Calculated properties

At the r2SCAN level, CoSrGe2 (space group R-3m, no. 166) shows an average volume per atom of 20 Å³ per atom.